Simulation summary

Q: What does r2SCAN+rVV10 give for tetragonal Cs2AsBrCl4 [I4mm]?
A: The enthalpy of formation is -1.6 eV/atom.